{"formula": "rock-salt VN", "xc": "DFT (LDA)", "unit cell volume (8 atoms) [Å³]": 66.10}
{"formula": "cubic IrScSb", "sg": "F-43m", "xc": "DFT-r2SCAN", "unit cell volume [Å³]": 251.2, "number of formula units Z": 4}
{"formula": "CsSc4Ir12Zn2Sn2", "sg": "I4/mmm", "xc": "DFT-r2SCAN", "unit cell volume [Å³]": 763.1, "number of atoms in the cell": 42, "volume per atom [Å³]": 18.17}
{"formula": "hexagonal SnRuGd", "sg": "P-62m", "xc": "DFT-r2SCAN", "unit cell volume [Å³]": 191.5, "number of atoms in the cell": 9}
{"formula": "tetragonal MoSc2O6", "sg": "I-42m", "xc": "PET-OMat-S (machine-learned potential)", "unit cell volume (18 atoms) [Å³]": 223.4, "volume per atom [Å³]": 12.41}
{"formula": "orthorhombic Ir3Nb2", "sg": "Immm", "xc": "MACE-MPA-0 (machine-learned potential)", "unit cell volume (10 atoms) [Å³]": 158.7}
{"formula": "Cu4S2SeTe", "sg": "P3m1", "xc": "PET-MAD-S 1.6 (machine-learned potential)", "unit cell volume [Å³]": 156.9, "number of atoms in the cell": 8}
{"formula": "tetragonal FeGe2", "sg": "I4/mcm", "xc": "revTPSS", "unit cell volume [Å³]": 164.4, "number of formula units Z": 4, "volume per atom [Å³]": 13.70}
{"formula": "LaRu2C2", "sg": "I4/mmm", "xc": "DFT-r2SCAN", "unit cell volume (10 atoms) [Å³]": 146.7}
{"formula": "AuAlSiSe4", "sg": "I-4", "xc": "optB88-vdW", "unit cell volume [Å³]": 345.4, "number of atoms in the cell": 14}
{"formula": "triclinic Mo2W8V2O35", "sg": "P-1", "xc": "r²SCAN+rVV10", "unit cell volume (47 atoms) [Å³]": 625.6}
{"formula": "rock-salt LiF", "xc": "PBEsol+D3(BJ)", "unit cell volume (8 atoms) [Å³]": 62.35}